First-principles data

compound & space group & system & theory & remark & result \\
\hline
moskvinite-(Y) (KNa$_{2}$YSi$_{6}$O$_{15}$) & - & missing K atom, in the growth limit that most favours this defect & r²SCAN with HSE06 band edges & further charges may be stable & formation energy with Fermi level at valence band top (charge 0) 1.70 eV; formation energy with Fermi level at valence band top (charge -1) 3.52 eV \\
C$_{16}$H$_{8}$F$_{4}$N$_{2}$S$_{2}$ & #14 & missing C atom, Wyckoff 4e, x = 0.02, y = 0.03, z = 0.34, equilibrated with the competing phases the compound would decompose into & r²SCAN+rVV10 with HSE06 band edges & - & formation energy with Fermi level at valence band top (charge 0) 0.54 eV \\
zirconium(IV) fluoride & #14 & Sb-on-Zr substitution, in the growth limit that most favours this defect & r²SCAN with HSE06 band edges & - & formation energy with Fermi level at valence band top (charge +1) -3.16 eV; formation energy with Fermi level at valence band top (charge 0) 1.49 eV; formation energy with Fermi level at valence band top (charge -1) 5.60 eV \\
Ba$_{2}$GeSb$_{4}$S$_{10}$ & #135 & As-on-Ge substitution, in the growth limit that most favours this defect & r²SCAN+rVV10 with HSE06 band edges & - & formation energy with Fermi level at valence band top (charge +1) -0.62 eV; formation energy with Fermi level at valence band top (charge 0) 0.78 eV; formation energy with Fermi level at valence band top (charge -1) 1.70 eV \\
Ag$_{2}$GeTeS$_{2}$ & #44 & missing Ag atom, in the growth limit that most favours this defect & r²SCAN+rVV10 with HSE06 band edges & - & formation energy with Fermi level at valence band top (charge 0) 0.83 eV; formation energy with Fermi level at valence band top (charge -1) 0.87 eV \\
Li$_{4}$Ta$_{3}$NbO$_{12}$ & #146 & N-on-O substitution, Wyckoff site 9b, x = 0.05, y = 0.34, z = 0.61, growth conditions minimizing the defect formation energy & r²SCAN with HSE06 band edges & - & formation energy with Fermi level at valence band top (charge +3) -3.16 eV; formation energy with Fermi level at valence band top (charge +2) -1.54 eV; formation energy with Fermi level at valence band top (charge 0) 2.77 eV; formation energy with Fermi level at valence band top (charge -1) 4.72 eV \\
Cd$_{3}$SeS$_{2}$ & #43 & Co-on-Cd substitution, Wyckoff site 16b, x = 0.01, y = 0.08, z = 0.5, growth conditions minimizing the defect formation energy & r²SCAN+rVV10 with HSE06 band edges & further charges may be stable & formation energy with Fermi level at valence band top (charge +2) 0.88 eV; formation energy with Fermi level at valence band top (charge +1) 0.10 eV; formation energy with Fermi level at valence band top (charge 0) 0.24 eV; formation energy with Fermi level at valence band top (charge -1) 2.60 eV \\
brownmillerite Sr$_{2}$ScGaO$_{5}$ & - & Eu-on-Sr substitution, in the growth limit that most favours this defect & r²SCAN with HSE06 band edges & - & formation energy with Fermi level at valence band top (charge +1) -2.35 eV; formation energy with Fermi level at valence band top (charge 0) 0.18 eV; formation energy with Fermi level at valence band top (charge -1) 5.08 eV \\
AgIn$_{2}$PSe$_{2}$ & #119 & In antisite on the Ag site, in the growth limit that most favours this defect & r²SCAN+rVV10 with HSE06 band edges & further charges may be stable & formation energy with Fermi level at valence band top (charge +2) -0.76 eV; formation energy with Fermi level at valence band top (charge +1) 0.06 eV; formation energy with Fermi level at valence band top (charge 0) 0.91 eV \\
C2A & #69 & F-on-O substitution, 8f (0.25, 0.25, 0.25), growth conditions giving the lowest defect formation energy & r²SCAN with HSE06 band edges & further charges may be stable & formation energy with Fermi level at valence band top (charge +1) -2.73 eV; formation energy with Fermi level at valence band top (charge 0) 2.28 eV; formation energy with Fermi level at valence band top (charge -1) 7.12 eV \\
Ge2TeSe & R3m & Te on Ge's site, site 3a at 0 0 0.17, in the growth that favours it most & r²SCAN+rVV10 with HSE06 band edges & further charges may be stable & formation energy with Fermi level at valence band top (charge 0) 0.25 eV; formation energy with Fermi level at valence band top (charge -1) 0.53 eV; formation energy with Fermi level at valence band top (charge -2) 0.70 eV \\
BaSbO(BO$_{3}$) & #62 & Be-on-B substitution, in the growth limit that most favours this defect & r²SCAN with HSE06 band edges & - & formation energy with Fermi level at valence band top (charge +1) 0.60 eV; formation energy with Fermi level at valence band top (charge 0) 1.66 eV; formation energy with Fermi level at valence band top (charge -1) 3.25 eV \\
cation-ordered rock-salt trilithium niobate & - & N-on-O substitution, 8c site (0.11, 0.11, 0.11), most favorable growth conditions for this defect & r²SCAN with HSE06 band edges & further charges may be stable & formation energy with Fermi level at valence band top (charge +3) -2.21 eV; formation energy with Fermi level at valence band top (charge +1) 0.98 eV; formation energy with Fermi level at valence band top (charge 0) 2.40 eV; formation energy with Fermi level at valence band top (charge -1) 4.42 eV \\
Ba$_{2}$LaAg$_{5}$S$_{6}$ & #12 & Ag antisite on the Ba site, in the growth limit that most favours this defect & r²SCAN with HSE06 band edges & - & formation energy with Fermi level at valence band top (charge +1) 1.45 eV; formation energy with Fermi level at valence band top (charge 0) 1.44 eV; formation energy with Fermi level at valence band top (charge -1) 1.51 eV; formation energy with Fermi level at valence band top (charge -2) 4.25 eV; formation energy with Fermi level at valence band top (charge -3) 6.99 eV \\
KCuZrS$_{3}$ & #63 & vanadium-on-Zr substitution, in the growth limit that most favours this defect & r²SCAN with HSE06 band edges & - & formation energy with Fermi level at valence band top (charge +1) 0.63 eV; formation energy with Fermi level at valence band top (charge 0) 0.75 eV; formation energy with Fermi level at valence band top (charge -1) 1.35 eV; formation energy with Fermi level at valence band top (charge -2) 2.56 eV \\
HgZnS$_{2}$ & #8 & Fe-on-Zn substitution, 2a site at x = 0.49, y = 0, z = 0.48, growth conditions giving the lowest defect formation energy & r²SCAN with HSE06 band edges & further charges may be stable & formation energy with Fermi level at valence band top (charge +1) -0.70 eV; formation energy with Fermi level at valence band top (charge 0) 0.24 eV; formation energy with Fermi level at valence band top (charge -1) 2.32 eV \\
orthorhombic LaInO3 & Pnma & Co on In's site, in the growth that favours it most & r²SCAN with HSE06 band edges & - & formation energy with Fermi level at valence band top (charge +3) -1.72 eV; formation energy with Fermi level at valence band top (charge +1) -0.75 eV; formation energy with Fermi level at valence band top (charge 0) 0.75 eV; formation energy with Fermi level at valence band top (charge -1) 2.94 eV; formation energy with Fermi level at valence band top (charge -2) 7.35 eV \\
AgMg2InS4 & I-42m & Ag vacancy, in the growth that favours it most & r²SCAN with HSE06 band edges & further charges may be stable & formation energy with Fermi level at valence band top (charge +1) 1.57 eV; formation energy with Fermi level at valence band top (charge 0) 1.60 eV; formation energy with Fermi level at valence band top (charge -1) 2.15 eV \\
Sr$_{2}$CaO$_{3}$ & #164 & missing O atom, 2d site at (1/3, 2/3, 0.85), at the chemical potential limit minimizing the defect formation energy & r²SCAN with HSE06 band edges & further charges may be stable & formation energy with Fermi level at valence band top (charge +2) -5.15 eV; formation energy with Fermi level at valence band top (charge +1) -2.89 eV; formation energy with Fermi level at valence band top (charge 0) 1.06 eV \\
In$_{7}$GaP$_{8}$ & #216 & interstitial H, in the growth limit that most favours this defect & r²SCAN+rVV10 with HSE06 band edges & - & formation energy with Fermi level at valence band top (charge +1) 0.78 eV; formation energy with Fermi level at valence band top (charge -1) 3.14 eV \\
La$_{2}$SiO$_{4}$Se & #57 & Zr-on-La substitution, 4d site at (0.38, 0.54, 0.25), at the chemical potential limit giving the lowest defect formation energy & r²SCAN with HSE06 band edges & - & formation energy with Fermi level at valence band top (charge +1) 0.22 eV; formation energy with Fermi level at valence band top (charge 0) 2.23 eV; formation energy with Fermi level at valence band top (charge -1) 4.90 eV; formation energy with Fermi level at valence band top (charge -2) 8.03 eV; formation energy with Fermi level at valence band top (charge -3) 11.41 eV \\
Nb$_{2}$S$_{9}$ & #2 & missing Nb atom, 2i, frac. coords. 0.41 0.4 0.36, growth conditions minimizing the defect's E$_{form}$ & r²SCAN+rVV10 with HSE06 band edges & further charges may be stable; From another starting structure this defect rearranged the whole cell, so a lower form exists, its energies are upper limits, and its levels may be wrong & formation energy with Fermi level at valence band top (charge -1) 2.19 eV; formation energy with Fermi level at valence band top (charge -2) 3.57 eV; formation energy with Fermi level at valence band top (charge -3) 5.89 eV \\
rutile MgF2 & P42/mnm & interstitial F, in the growth that favours it most & r²SCAN with HSE06 band edges & - & formation energy with Fermi level at valence band top (charge +1) 1.80 eV; formation energy with Fermi level at valence band top (charge 0) 2.60 eV; formation energy with Fermi level at valence band top (charge -1) 5.76 eV \\
BaMg2P2 & P-3m1 & P vacancy, in the growth that favours it most & r²SCAN+rVV10 with HSE06 band edges & further charges may be stable & formation energy with Fermi level at valence band top (charge +3) -0.96 eV; formation energy with Fermi level at valence band top (charge +2) -0.94 eV; formation energy with Fermi level at valence band top (charge +1) -0.32 eV; formation energy with Fermi level at valence band top (charge 0) 1.44 eV \\